Calculations on orthorhombic Pb3Y2Sn3S12 (#26) with r²SCAN + spin-orbit coupling yield a spin-orbit-induced spin splitting in the valence band of 4 meV, a valence-band spin-splitting coefficient α of 0.07 eV Å and a spin-orbit-induced spin splitting in the conduction band of 0.00 meV.
With r²SCAN + spin-orbit coupling, we obtain for BaSnO3 (P21/c) a spin-orbit-induced spin splitting in the valence band of 0.00 meV, a valence-band spin-splitting coefficient α of 0.00 eV Å, a spin-orbit-induced spin splitting in the conduction band of 0.00 meV and a conduction-band spin-splitting coefficient α of 0.00 eV Å.
With r²SCAN + spin-orbit coupling, we obtain for monoclinic Ca2ZrSnN4 (#10) a spin-orbit-induced spin splitting in the valence band of 0.00 meV, a valence-band spin-splitting coefficient α of 0.00 eV Å, a spin-orbit-induced spin splitting in the conduction band of 0.00 meV and a conduction-band spin-splitting coefficient α of 0.00 eV Å.
Calculations on tetragonal AgAlSiO4 (#82) with r²SCAN + spin-orbit coupling yield a spin-orbit-induced spin splitting in the valence band of 55 meV and a spin-orbit-induced spin splitting in the conduction band of 0.00 meV.